Calculated properties

| compound | symmetry | method | remark | result |
|---|---|---|---|---|
| Ti<sub>2</sub>Mo<sub>3</sub> | R-3m | DFT (r2SCAN) | doubtful | bare in-plane plasma frequency ω<sub>p</sub>,ab 4.147 eV |
| PtRhCu2 | I-4m2 | DFT-PBEsol | - | bare in-plane plasma frequency ω<sub>p</sub>,ab 4.257 eV; Drude plasma frequency for light polarized along c 3.459 eV; ρ<sub>0λ</sub> averaged over transport directions 9.524 10⁻¹⁶ Ω m²; basal-plane ρλ 8.570 10⁻¹⁶ Ω m²; ρλ figure of merit for c-axis transport 12.25 10⁻¹⁶ Ω m²; Hill-averaged Poisson ratio 0.359 |